Calculated properties

Task: estimate the LDA result for lithium hexafluoroarsenate(V) (LiAsF₆) (#148).
Answer: cell volume V (hexagonal axes) 250.0 Å³ and number of atoms in the cell 24

Task: estimate the PET-OMat-S (machine-learned potential) result for BaPCl (I4mm).
Answer: cell volume V 201.0 Å³ and number of formula units Z 2

Q: What does PBE give for ZB indium monophosphide?
A: The cell volume V is 211.1 Å³, the number of formula units Z is 4 and the volume per atom is 26.39 Å³.

Task: estimate the RPBE result for Ag₃Br₂F (#164).
Answer: cell volume V (Z = 1) 138.2 Å³

Task: estimate the r²SCAN+rVV10 result for MgCN2 (Pnma).
Answer: cell volume V 167.1 Å³, number of formula units Z 4 and volume per atom 10.44 Å³

Q: What does r²SCAN give for Y3Zr9Pt9Au3Sb16 (P1)?
A: The cell volume V is 873.2 Å³, the number of atoms in the cell is 40 and the volume per atom is 21.83 Å³.

Task: estimate the r²SCAN result for As₃C₃Nb₄Ta₂ (#15).
Answer: cell volume V 687.4 Å³ and number of formula units Z 4

Q: What does PBE give for Cr₂Fe₆P₃ (#59)?
A: The cell volume V is 247.1 Å³ and the number of formula units Z is 2.

Q: What does PBE give for MgZn2O3 (P-3m1)?
A: The cell volume V (Z = 1) is 59.84 Å³.

Q: What does r²SCAN+rVV10 give for CdLi₂S₄Si (#121)?
A: The cell volume V (Z = 2) is 302.9 Å³.

Q: What does SevenNet-l3i5 (machine-learned potential) give for Sr2ZnO3 (Immm)?
A: The cell volume V is 184.0 Å³ and the number of atoms in the cell is 12.

Q: What does SCAN give for Ga4SbAs3 (P-43m)?
A: The cell volume V is 193.9 Å³ and the number of atoms in the cell is 8.

Q: What does MACE-MPA-0 (machine-learned potential) give for C₃Hf₃NZr (#47)?
A: The cell volume V (8 atoms) is 99.33 Å³.

Q: What does PBEsol give for Bi₂CaMgN₆Zn₂ (#1)?
A: The cell volume V is 177.8 Å³ and the number of formula units Z is 1.

Q: What does SG4 give for Al₂O₉Sr₃Ti (#164)?
A: The cell volume V (15 atoms) is 168.0 Å³ and the volume per atom is 11.20 Å³.

Task: estimate the PBE result for ordered Ta₀.₅Nb₀.₅Bi (#44).
Answer: cell volume V (8 atoms) 186.1 Å³

Task: estimate the PET-OMat-S (machine-learned potential) result for Ga₃Te (#225).
Answer: cell volume V 381.0 Å³, number of atoms in the cell 16 and volume per atom 23.81 Å³

Q: What does PBEsol give for CuGeInS₄ (#82)?
A: The cell volume V is 304.3 Å³, the number of atoms in the cell is 14 and the volume per atom is 21.74 Å³.

Task: estimate the MACE-MPA-0 (machine-learned potential) result for KNaSe (#67).
Answer: cell volume V (12 atoms) 424.1 Å³

Q: What does r²SCAN+rVV10 give for As₂Ca₃PS₃Y₃ (#8)?
A: The cell volume V (Z = 2) is 568.4 Å³.

Task: estimate the r²SCAN result for AlLaO₈Ta₂ (#44).
Answer: cell volume V 315.8 Å³ and number of formula units Z 2

Q: What does r²SCAN+rVV10 give for Ba2SiTe4 (P21/m)?
A: The cell volume V (14 atoms) is 519.3 Å³.

Task: estimate the PBEsol result for Nb₅Ta (#65).
Answer: cell volume V (12 atoms) 210.5 Å³

Task: estimate the PBEsol result for ordered Cd₀.₈Hg₀.₂Se₀.₂Te₀.₈ (#82).
Answer: cell volume V (20 atoms) 658.4 Å³ and volume per atom 32.92 Å³

Task: estimate the PBEsol result for BeS₄Zn₃ (#121).
Answer: cell volume V (16 atoms) 284.9 Å³

Task: estimate the r²SCAN result for PPtSc (#187).
Answer: cell volume V 50.88 Å³ and number of formula units Z 1

Task: estimate the r²SCAN result for Sc2Ta6Be2C9 (R-3m).
Answer: cell volume V (hexagonal axes, Z = 3) 608.8 Å³

Task: estimate the r²SCAN+U+rVV10 result for Cl₆Fe₂Ni (#12).
Answer: cell volume V (Z = 2) 379.1 Å³ and volume per atom 21.06 Å³

Q: What does r²SCAN give for Al₁₂Co₇ (#2)?
A: The cell volume V (19 atoms) is 244.3 Å³.

Q: What does PBEsol give for InPt₂Te₃ (#164)?
A: The cell volume V is 141.4 Å³ and the number of formula units Z is 1.

Q: What does PET-OMAD-S (machine-learned potential) give for BeCd₂MgSSe₃ (#6)?
A: The cell volume V is 189.3 Å³, the number of formula units Z is 1 and the volume per atom is 23.67 Å³.

Task: estimate the SOGGA11 result for ordered Mo₀.₅W₁.₅S₃ (#6).
Answer: cell volume V (10 atoms) 161.4 Å³